[PBEsol] LuCu₂Si₂ (I4/mmm, tetragonal): intrinsic resistivity at 300 K = 9.5 μΩ-cm